Calculated properties

Q: What does r2SCAN+rVV10 give for CeRbSe2 in No. 166?
A: The vibrational contribution to the free energy at 50 K is 19 meV atom⁻¹, the vibrational contribution to the free energy at 100 K is 12 meV atom⁻¹, the vibrational contribution to the free energy at 200 K is -15 meV atom⁻¹, the vibrational contribution to the free energy at 298 K is -55 meV atom⁻¹, the vibrational contribution to the free energy at 600 K is -221 meV atom⁻¹ and the vibrational contribution to the free energy at 1000 K is -500 meV atom⁻¹.

Q: What does r²SCAN give for substitutional Cu on the Sn site in non-crystalline Sn33.33O66.67 (mean over sites) (remark: the same calculation in HSE06 failed its lab check; a learned potential made the glass)?
A: The (1-/0) thermodynamic transition level above the valence band edge is 0.52 eV, the (2-/1-) thermodynamic transition level above the valence band edge is 1.29 eV, the (3-/2-) thermodynamic transition level above the valence band edge is 2.84 eV and the (2-/0) thermodynamic transition level above the valence band edge is 0.91 eV.

Task: estimate the HSE result for WAl2O6 in No. 136.
Answer: total magnetic moment per atom 0.0 μ_B/atom

Q: What does HSE give for CuFeCr4S8 in F-43m?
A: The calculated E_g is 1.1 eV.

Task: estimate the r²SCAN result for the (001) Zn2AuPtMg2Sc2 surface in No. 115 (top layer ScMg, then PtZn).
Answer: vacuum work function 3.3 eV

Task: estimate the PET-MAD-S 1.6 (machine-learned potential) result for Ba4AgZn in P4/mmm.
Answer: bulk modulus K 16 GPa

Task: estimate the PBEsol+DMFT result for PdCs2H6 in No. 225.
Answer: largest long-lived d-shell local moment in the paramagnetic state 0.028 μ_B and max. instantaneous d moment 0.832 μ_B

Task: estimate the r²SCAN result for VCdAgO4 in No. 62.
Answer: m_e*[010] 0.77 mₑ, electron effective mass along a 0.94 mₑ and electron m* (∥ c) 1.1 mₑ

Q: What does r2SCAN+rVV10 shifted to the HSE06 gap give for OsAg2Cl6 in No. 148?
A: The calculated absorption onset energy minus bandgap is 0.19 eV, the direct absorption edge (α = 10 μm⁻¹) is 1.49 eV, the α at 589 nm (direct transitions only) is 8.1 per μm and the maximum theoretical PV efficiency for a 0.5-micrometer-thick absorber (direct absorption only) is 26.7 %.

Q: What does r²SCAN give for Pd3Pt3Cu4 in P2/m (1 + 1 superlattice)?
A: The ρ is 13.93 g/cm³, the mean nearest-neighbour distance is 2.583 angstrom, the unit cell dimension a is 4.704 angstrom, the lattice parameter b is 2.709 angstrom, the c-axis lattice parameter is 10.97 angstrom and the conventional unit-cell parameter β is 98.71 deg.

Task: estimate the r²SCAN result for Ga5InBa5 in No. 187.
Answer: CIE L* 75, colour parameter a* 2, b* 0.00 and CIELAB chroma 2

Task: estimate the r2SCAN shifted to the HSE06 gap result for Al2GaCu3Se6 in No. 5.
Answer: long-wavelength refractive index 2.63, electronic contribution to the dielectric constant 6.89, index of refraction n for 589 nm light 2.96, optical birefringence (λ → ∞) 0.012, 589 nm birefringence 0.054 and direct absorption edge (α = 1 μm⁻¹) 2.03 eV

Q: What does GGA-PBEsol give for AlW8B3 in No. 89?
A: The shear sound speed (polycrystalline) is 2.982 km s⁻¹ and the θ_D^el is 423.3 K.

Task: estimate the r²SCAN result for the (100) AuCu2Ti surface in No. 59.
Answer: surface energy per unit area 1.8 J m-2

Task: estimate the r²SCAN result for CrMoW in No. 38.
Answer: density of states at the Fermi level 0.44 per eV per atom

Q: What does HSE give for the (110) surface of AgC6F5 in Cmcm (ending in F over F, C, CF and C, from the bulk band edges)?
A: The surface electron affinity χ is 3.2 eV.